With HSE, we obtain for K2TiWN4 in I-4 a computed E_g of 2.96 eV.
Calculations on Zr3Rh2IrBi3 in Cc with HSE yield a computed E_g of 1.50 eV.
Calculations on RbO3Br in R3m (under biaxial strain of -1% in the (0001) plane) with WC yield a computed E_g of 3.56 eV.
With GGA-PBEsol, we obtain for ScGaAl2N4 in R3m a computed E_g of 1.27 eV.